First-principles data

[DFT-r2SCAN] IO₇ScSe in P1: magnetic moment = 0.00 μB per formula unit
[DFT-r2SCAN] MgWRuOs in F-43m: magnetic moment = 0.00 μB per formula unit
[r²SCAN+rVV10] GdSe₃Yb in Cmcm: magnetic moment = 0.00 μB per formula unit
[WC] Cu₇Fe in Fm3̄m (remark: not the ground state): magnetic moment = 2.48 μB per formula unit
[DFT-r2SCAN] Co₄Ir₃ in I4/mmm (remark: other calculations of this phase find no net moment): magnetic moment = 9.01 μB per formula unit
[r²SCAN+rVV10] disilyl telluride (Si₂H₆Te) in P1̄: magnetic moment = 0.00 μB per formula unit
[DFT-r2SCAN] Al₂Cu₃Sc in P6/mmm: magnetic moment = 0.00 μB per formula unit
[DFT-r2SCAN] As₃SSc₄ in Cmmm: magnetic moment = 0.00 μB per formula unit
[r²SCAN+rVV10] Bi₂InTe₄ in R3̄m: magnetic moment = 0.00 μB per formula unit
[DFT-r2SCAN] CaMg₉O₁₀ in Pmmm: magnetic moment = 0.00 μB per formula unit
[PBEsol+SOC] Cs₂K₂NiO₄ in Cm (remark: another spin order may be lower): magnetic moment = 2.00 μB per formula unit
[DFT-PBE] MoO2 in R3m: magnetic moment = 0.00 μB per formula unit
[DFT-r2SCAN] P₂S₆Sr₂ in P2₁/c: magnetic moment = 0.00 μB per formula unit
[revTPSS] CrFe₂Ge₂Mn₂V in R3m (remark: the magnetic order is undecided): magnetic moment = 1.07 μB per formula unit
[DFT-r2SCAN] Au₂La₁₃ in P1̄: magnetic moment = 0.00 μB per formula unit
[r²SCAN+rVV10] GdGaCl in P-3m1: magnetic moment = 0.00 μB per formula unit
[r²SCAN+U] Ge₂MnO₇Sr₂ in P4̄2₁m: magnetic moment = 0.00 μB per formula unit
[rev-vdW-DF2] HInO in Pmn2₁: magnetic moment = 0.00 μB per formula unit
[DFT-r2SCAN] BiGaNi₂O₅ in Cmcm: magnetic moment = 0.00 μB per formula unit
[r²SCAN+rVV10] Ba₃IrN₃ in P6₃/m: magnetic moment = 0.00 μB per formula unit
[DFT-r2SCAN] Co₄Sb₃Ti₃ in Imm2: magnetic moment = 3.0 μB per formula unit
[DFT-r2SCAN] AlGa₃Li₄N₈Sr₄ in P1: magnetic moment = 0.00 μB per formula unit
[DFT-HSE06] FrMnSb in P4/nmm: magnetic moment = 0.00 μB per formula unit
[DFT-r2SCAN] O₆Sr₂VY in P2₁/c: magnetic moment = 0.00 μB per formula unit